formula	space group	method	unit cell volume (Z = 2) [Å³]
Mg5InGa2 intermetallic	C222	MACE-MPA-0 (machine-learned potential)	344.8